Within r²SCAN+rVV10, Tl<sub>2</sub>PuSbSe<sub>4</sub> (No. 10) is found to have a first-neighbor distance r(Sb–Se) of 2.89 Å, a first-neighbor distance r(Pu–Se) of 2.91 Å and a first-neighbor distance r(Tl–Se) of 3.26 Å. Within r2SCAN, Zr<sub>2</sub>CoCu (No. 38) (remark: elastically unstable) is found to have an elastic constant C<sub>11</sub> of 189 GPa, an elastic constant C<sub>12</sub> of 103 GPa, an elastic constant C<sub>13</sub> of 101 GPa, an elastic constant C<sub>22</sub> of 173 GPa, an elastic constant C<sub>23</sub> of 92.4 GPa and an elastic constant C<sub>33</sub> of 205 GPa. MnPd<sub>3</sub>O<sub>6</sub> (No. 65) was studied in r²SCAN+U, where its elastic constant C<sub>44</sub> equals 29.7 GPa, its elastic constant C<sub>55</sub> equals 60.9 GPa and its elastic constant C<sub>66</sub> equals 101 GPa. shandite Ni<sub>3</sub>Sn<sub>2</sub>S<sub>2</sub> was studied in r2SCAN, where its F<sub>vib</sub>(50 K) equals 32 meV per atom, its F<sub>vib</sub>(100 K) equals 28 meV per atom, its F<sub>vib</sub>(200 K) equals 8 meV per atom, its F<sub>vib</sub>(298 K) equals -23 meV per atom, its F<sub>vib</sub>(600 K) equals -159 meV per atom and its F<sub>vib</sub>(1000 K) equals -398 meV per atom. Within r2SCAN, LiTa<sub>3</sub>Os<sub>4</sub> (No. 166) is found to have an E<sub>form</sub> of -0.39 eV per atom. the 2D heterostructure PdS<sub>2</sub>/MoTeS was studied in r²SCAN+rVV10 with HSE06 band edges (remark: this method failed a lab check: barrier for holes), where its valence band offset E<sub>v</sub>(bottom layer) − E<sub>v</sub>(top layer) equals 0.0242 eV. IrTe<sub>6</sub>Cl<sub>3</sub> (No. 167) was studied in r²SCAN+rVV10, where its K/G equals 3.10, its v<sub>l</sub> equals 2.45 km/s, its transverse elastic wave velocity v<sub>t</sub> equals 1.16 km/s, its Debye-averaged speed of sound equals 1.31 km/s, its Debye characteristic temperature equals 126 K and its κ<sub>L</sub>,min equals 0.28 W/m-K. Within PBEsol+DMFT, orthorhombic Ti<sub>3</sub>Sn is found to have a largest screened d-shell local moment in the paramagnetic phase of 0.258 Bohr magnetons, a maximum instantaneous local moment of a d shell of 1.694 Bohr magnetons and a quasiparticle mass renormalisation of 1.301. Within r2SCAN, Li<sub>2</sub>ZnGa (No. 216) is found to have an E<sub>form</sub> of -0.33 eV per atom. Ta<sub>3</sub>Co<sub>2</sub>Cu (No. 123) was studied in HSE12s, where its calculated bandgap equals 0.00 eV. Hf2NbSn (P4/mmm) was studied in r2SCAN, where its calculated bandgap equals 0.00 eV. HfSn2S4Se2 (Cm) (-2.4% biaxial strain in the (001) plane) was studied in optB88-vdW, where its calculated bandgap equals 0.33 eV. chalcopyrite ZnSiP2 (I-42d) was studied in r²SCANh, where its calculated bandgap equals 2.04 eV. Experimentally, it has a band gap of 2.17 eV (chalcopyrite). Sc<sub>2</sub>Hf<sub>3</sub>TaN<sub>6</sub> (No. 12) was studied in r2SCAN, where its size of the Ta NMR quadrupolar coupling C<sub>Q</sub> equals 211 MHz and its maximum tantalum nuclear quadrupole resonance (NQR) frequency equals 44.2 MHz. Within r2SCAN, SrMg<sub>2</sub>(PO<sub>4</sub>)<sub>2</sub> (No. 147) is found to have a K/G of 2.81, a v<sub>l</sub> of 6.42 km/s, a transverse elastic wave velocity v<sub>t</sub> of 3.16 km/s, a Debye-averaged speed of sound of 3.54 km/s, a Debye characteristic temperature of 434 K and a κ<sub>L</sub>,min of 1.2 W/m-K. ScTiN<sub>2</sub> (No. 129) was studied in r²SCAN+rVV10, from the optical spectrum, where its plasma frequency of the Drude term equals 4.49 eV.